Calculated properties

Rb2YbNb2O7 in I4/mmm
functional: r2SCAN
CIELAB lightness L*: 40
a* coordinate in CIELAB color space: 0.00
CIELAB b*: -3
chroma in the CIE L*a*b* colour space: 3

monoclinic Ag3Au4Ga2 in C2/m, #12
functional: r2SCAN
CIELAB lightness L*: 89
a* coordinate in CIELAB color space: 2
CIELAB b*: 9
chroma in the CIE L*a*b* colour space: 9

SrAu2Zn in Pnma
functional: r2SCAN
CIELAB lightness L*: 82
a* coordinate in CIELAB color space: 0.00
CIELAB b*: 4
chroma in the CIE L*a*b* colour space: 4

orthorhombic Pd2BiTe in Pbcm, #57
functional: r2SCAN
CIELAB lightness L*: 85
a* coordinate in CIELAB color space: 0.00
CIELAB b*: 8
chroma in the CIE L*a*b* colour space: 8

monoclinic Y2VCoSi2C in Cm, #8
functional: r2SCAN
CIELAB lightness L*: 74
a* coordinate in CIELAB color space: 0.00
CIELAB b*: 1
chroma in the CIE L*a*b* colour space: 1

orthorhombic Cu8AuZn4 in Pmm2, #25
functional: r2SCAN
CIELAB lightness L*: 87
a* coordinate in CIELAB color space: 4
CIELAB b*: 10
chroma in the CIE L*a*b* colour space: 11

Ca5Ag2Ga in I4/mcm
functional: r2SCAN
CIELAB lightness L*: 86
a* coordinate in CIELAB color space: 0.00
CIELAB b*: 0.00
chroma in the CIE L*a*b* colour space: 0.00

tetragonal Ca5Cu2In in I4/mcm, #140
functional: r2SCAN
CIELAB lightness L*: 84
a* coordinate in CIELAB color space: -1
CIELAB b*: 3
chroma in the CIE L*a*b* colour space: 4